First-principles data

CrAlB (space group Cmcm) / r2SCAN meta-GGA / imaginary part of the dielectric constant due to interband transitions at 0.5 eV 13 / imaginary part of the dielectric constant due to interband transitions at 0.75 eV 15 / imaginary part of the dielectric constant due to interband transitions at 1 eV 13 / imaginary part of the dielectric constant due to interband transitions at 1.25 eV 13 / imaginary part of the dielectric constant due to interband transitions at 1.5 eV 19 / imaginary part of the dielectric constant due to interband transitions at 2 eV 24
PdZn₁₅ (space group P6̄m2) / r2SCAN meta-GGA / ωp 6.86 eV / rms band velocity at the Fermi level 12.3 ×10⁵ m/s / product of resistivity and mean free path 13.4 ×10⁻¹⁶ Ω m² / lowest plasma frequency ωp 6.82 eV / highest plasma frequency ωp in any direction 6.96 eV / resistivity × MFP along the best axis 13.2 ×10⁻¹⁶ Ω m²
YWB₄ (space group Pbam), p-type conduction / r2SCAN + SOC (remark: The undoped crystal's own electrons and holes change the coefficient by 10 μV/K or more up to 10¹⁸ per cm³ at 300 K, up to 10¹⁹ at 600 K and up to 10²⁰ at 900 K, and the second set's often at heavier doping and lower temperature too. Those values, of which some even have their sign reversed, hang on the gap, and on giving electrons and holes the same relaxation time. r2SCAN usually makes a gap too narrow. HSE06 gives these bands a gap of 0.44 eV) / highest power factor normalised by the relaxation time at 300 K 13 ×10¹⁰ W/(m K² s) / highest power factor normalised by the relaxation time at 600 K 28 ×10¹⁰ W/(m K² s) / highest power factor normalised by the relaxation time at 900 K 43 ×10¹⁰ W/(m K² s)
PbCdBr₂I₂ (space group C2/m), atomically thin sheet, 4 ML / rVV10 / energy of cleavage 0.26 J/m^2
Cd3Se2S (space group Cc) / r2SCAN+rVV10 / shear modulus μ 15.0 GPa / elastic modulus 41.3 GPa / Poisson coefficient 0.38 / mass per unit volume 5.36 g cm⁻³ / B 57.0 GPa / universal anisotropy factor AU 1.4
Zn₂Ni₁₂CuAg (space group Cmmm), -1.5% (001) biaxial strain / PBEsol+DMFT / maximum dynamically screened moment of a d shell in the paramagnetic state 0.257 μB / largest instantaneous d-shell magnetic moment 1.014 μB / mass enhancement factor 2.091
LiCa3Sb2H (space group Pnma) / r2SCAN meta-GGA / principal component of the electric field gradient at the lithium site 0.144 ×10²¹ V/m² / ηQ(Li) 0.39 / modulus of the lithium nuclear quadrupole coupling e²Qq/h 0.140 MHz / max. NQR freq. (Li) 0.072 MHz / principal component of the electric field gradient at the hydrogen site 0.046 ×10²¹ V/m² / ηQ(H) 0.82
BaLaCuS₃ (space group Pnma), n-type carriers / HSE06 + SOC / thermoelectric power at 900 K and a carrier density of 1e+18 cm⁻³ -603 uV/K / thermoelectric power at 900 K and a carrier density of 1e+19 cm⁻³ -405 uV/K / thermoelectric power at 900 K and a carrier density of 1e+20 cm⁻³ -212 uV/K / thermoelectric power at 900 K and a carrier density of 1e+21 cm⁻³ -56 uV/K
Ir₂ZnB₂ (space group I4/mmm) / r2SCAN meta-GGA / a-axis resistivity at 300 K 7.3 μΩ-cm / resistivity parallel to c at 300 K 87 μΩ-cm
ordered Mg₀.₈₇₅Zn₀.₁₂₅ (space group I4/mmm) / r2SCAN meta-GGA / L* value 96 / CIELAB a* (+ red, − green) 0.00 / b* 0.00 / CIE 1976 a,b chroma 0.00
CsAg3Se2 (space group C2/m) / r2SCAN+rVV10 / electron band mass 0.21 mₑ
HfTaGa (space group Fmmm) / r2SCAN meta-GGA / DOS at EF with SOC 0.30 per eV per atom
Pd2CuAl3 (space group P4/mmm) / r2SCAN meta-GGA / V/N 13.8 A^3/atom
LuPd2Sn (space group Fm-3m), +0.75% shear strain between [001] and [110] / MACE-MPA-0 (machine-learned potential) / softest optical mode frequency at q = 0 (negative if unstable) 73.25 cm⁻¹
Pd₂AlSi (space group P2₁/c) / r2SCAN meta-GGA / calculated electronic band gap 0.00 eV
BaSiAs₂ (space group I4̄2d), temperature: 300 / Boltzmann equation in r2SCAN+rVV10 / average κL at 300 K (BTE, r2SCAN) 1.75 W/m·K / κ_lat along the lowest-conductivity axis (T = 300 K, BTE, r²SCAN) 1.12 W/m·K / r2SCAN Boltzmann-transport lattice thermal conductivity anisotropy (highest/lowest direction) at 300 K 1.85 / average phonon linewidth-to-frequency ratio at 300 K from the Boltzmann transport equation with r2SCAN 1.78 % / off-diagonal share of the lattice thermal conductivity at 300 K from r2SCAN Boltzmann transport 6.00 %